Calculated properties

Sr3Sn2O7 [I4/mmm, No. 139], positive charge carriers (holes); r2SCAN + SOC; Seebeck coefficient at 300 K (doping 1e+18 per cm³): 626 μV/K; Seebeck coefficient at 300 K (doping 1e+19 per cm³): 428 μV/K; Seebeck coefficient at 300 K (doping 1e+20 per cm³): 234 μV/K; Seebeck coefficient at 300 K (doping 1e+21 per cm³): 87 μV/K
Cd2TeSe [P-4m2, No. 115], positive charge carriers (holes); r2SCAN + SOC (remark: The undoped crystal's own electrons and holes change the coefficient by 10 μV/K or more up to 10¹⁸ per cm³ at 900 K, and the second set's often at heavier doping and lower temperature too. Those values hang on the gap, and on giving electrons and holes the same relaxation time. r2SCAN usually makes a gap too narrow. HSE06 gives these bands a gap of 1.11 eV); Seebeck coefficient at 300 K (doping 1e+18 per cm³): 430 μV/K; Seebeck coefficient at 300 K (doping 1e+19 per cm³): 251 μV/K; Seebeck coefficient at 300 K (doping 1e+20 per cm³): 120 μV/K; Seebeck coefficient at 300 K (doping 1e+21 per cm³): 36 μV/K
PtCu5 [Cm, No. 8]; r2SCAN; mean interband ε2 from 800 to 2500 nm: 28
Gd3MoO7 [Pnma, No. 62], 155Gd Mössbauer resonance; r2SCAN; mean isomer shift against a source in SmPd3: 0.54 mm/s